DFT results

Bi₂OSe₂ in Ibam, orthorhombic by r2SCAN shifted to the HSE06 gap + SOC → refractive index for 589 nm light polarised parallel to the a-axis 4.30, refractive index n along [010] at λ = 589 nm 5.62, n_c(589 nm) 4.60
Ba₂Au₆ZnGa in R-3m, rhombohedral by r2SCAN → unscreened Drude plasma frequency ħω_p 3.99 eV, lowest of the three principal unscreened plasma energies 3.40 eV, lowest plasmon energy 9.18 eV, quasi-static Q_LSPR (−ε_1/ε_2) at 633 nm 0.42, total solar absorptance of an opaque surface 39 %, daylight transmission at 10 nm thickness 30 %
AgCoI₄ in I-4, tetragonal by r2SCAN+U+rVV10 → net magnetization 0.36 Bohr magnetons per atom
Nb₅Pt₃ in Cmmm, orthorhombic by r2SCAN → volume-normalised absorption cross-section of a small spherical particle in water over 400–700 nm 12 μm²/μm³, volume-normalised absorption cross-section of a small spherical particle in water over 700–1350 nm 3.2 μm²/μm³
Fe₃Mo₃Ge₂ in R32, rhombohedral by PBEsol → polycrystalline longitudinal elastic wave velocity v_l 5.554 km s⁻¹, polycrystalline shear wave velocity 2.681 km s⁻¹, Debye temperature (elastic) 380.8 K
Mg2GaPN4 in Pmn21, Li on Mg's site by DD-RSH-CAM (remark: further charges may be stable) → ε(-1/0) − E_v 1.36 eV, E_c − ε(-1/0) 3.55 eV
kuksite (Pb₃Zn₃(TeO₆)(PO₄)₂) by r2SCAN shifted to the HSE06 gap → refractive index extrapolated to infinite wavelength 1.90, electronic dielectric constant 3.62, index of refraction n for 589 nm light 1.94, long-wavelength Δn 0.006, birefringence at 589 nm 0.006, Abbe number V_d 36; vs measured: Pb3Zn3(TeO6)(PO4)2 (kuksite, Cmmm): refractive index = 1.981 (at 589 nm, greatest principal value)
Cs₃B₆H₁₂Se₄Br in P6₃mc, hexagonal, small hole polaron by r2SCAN → polaron binding energy 0.59 eV, height of the level above the top of the valence band 1.39 eV, structural distortion energy ΔE_dist 0.80 eV